DFT results

Calculations on TaSi5CGe5 (P3m1) with r2SCAN yield a volume of the conventional unit cell of 238.3 Å³ and a number of formula units Z of 1.